Simulation summary

| Compound | Space group | Theory | Remark | Magnetic moment [μB/formula unit] |
|---|---|---|---|---|
| L12 Ni3Pd | Pm-3m | DFT (LDA) | - | 2.26 |
| ZrTcP | Pnma | DFT (r2SCAN) | - | 0.00 |
| Li2AgAs | F-43m | r²SCAN+rVV10 | - | 0.00 |
| Ni3Ga4Ge3 | Im-3m | DFT (r2SCAN) | - | 0.00 |
| Ru6ZnGaSn4 | P6/mmm | DFT (r2SCAN) | another spin order may be lower | 6.62 |
| Na4FeO3 | Cc | r²SCAN+U | - | 0.00 |
| K2CrH5 | P4/mmm | hybrid DFT (HSE06) | not the ground state | 3.00 |
| Fe6CoGe | I4/mmm | DFT (r2SCAN) | - | 18.0 |
| ZnCo2S4 | Pmn21 | r²SCAN+rVV10 | - | 0.00 |
| Zr2TiAuN | P4/mmm | DFT (r2SCAN) | - | 0.00 |
| AgMg2InTe4 | P2_1/m | DFT (r2SCAN) | - | 0.00 |
| ScIn(PO4)2 | I-4m2 | DFT (r2SCAN) | - | 0.00 |
| PaGeTe | I4/mmm | DFT (r2SCAN) | the magnetic order is undecided | 0.00 |
| Bi2O2(SO4) | C2/c | r²SCAN+rVV10 | - | 0.00 |
| Mn4InAlC2 | P-6m2 | DFT (r2SCAN) | - | 0.00 |
| K2TaNbO6 | R3m | DFT (r2SCAN) | - | 0.00 |
| Nb5SbSe3 | Cm | r²SCAN+rVV10 | - | 0.00 |
| SiOS | I2_12_12_1 | r²SCAN+rVV10 | - | 0.00 |
| ThRh2 | P6_3/mmc | DFT (r2SCAN) | - | 0.00 |
| WVS3Se | P3m1 | r²SCAN-L | another spin order may be lower | 0.91 |
| ScVCo2Sb2 | I-42d | DFT-PBE | - | 0.00 |
| manganese selenide (MnSe) | R-3m | PBE0 | - | 0.00 |
| Co2Ag3Ru3 | Amm2 | hybrid DFT (HSE06) | another spin order may be lower | 9.29 |
| Pt9Si | Cmcm | DFT (r2SCAN) | - | 0.00 |
| Ga3Al2N5 | Cmc2_1 | DFT (r2SCAN) | - | 0.00 |
| RbSmO2 | R-3m | DFT (r2SCAN) | 4f moments left out | 0.00 |
| ZnIrF6 | R-3 | TM | - | 1.00 |
| Ti4CoSb2 | I4/mcm | DFT (r2SCAN) | - | 0.00 |
| α-bismuth ferrite | - | revPBE | not the ground state | 3.91 |
| KVMnH7 | C2/m | DFT-PBE | - | 1.0 |
| FeTi3V2(PO4)6 | R3 | r²SCAN+U | - | 10.00 |
| SrAuP | P6_3/mmc | DFT (r2SCAN) | - | 0.00 |